Simulation summary

According to DFT-r2SCAN, cubic KNi4Sb12 (Im-3, cubic) has a volume of the conventional unit cell of 798.0 Å³ and a number of formula units Z of 2. At the DFT (LDA) level, CaZn2Al2 (I4/mmm) shows a volume of the conventional unit cell of 180.2 Å³ and a number of formula units Z of 2. At the DFT-r2SCAN level, La3Au2Sn4 (C2/m) shows a volume of the conventional unit cell (Z = 2) of 507.5 Å³ and a volume per atom of 28.19 Å³. At the DFT-PBEsol level, tetragonal Ti3Ge (I4/mmm, tetragonal) shows a volume of the conventional unit cell (Z = 2) of 125.1 Å³ and a volume per atom of 15.64 Å³. According to DFT-PBEsol, monoclinic Mo7Ni3 (C2/m, monoclinic) has a volume of the conventional unit cell of 276.1 Å³ and a number of formula units Z of 2. According to r2SCAN+D4, tetragonal SrAu2ZnGa (I-4m2, tetragonal) has a volume of the conventional unit cell (10 atoms) of 212.8 Å³ and a volume per atom of 21.28 Å³. According to DFT-r2SCAN, orthorhombic DyRhBi (Pnma, orthorhombic) has a volume of the conventional unit cell of 267.8 Å³, a number of formula units Z of 4 and a volume per atom of 22.32 Å³. At the DFT (LDA) level, rhombohedral Ta2W3Mo2 (R-3m, rhombohedral) shows a volume of the conventional unit cell (hexagonal axes, Z = 3) of 329.1 Å³.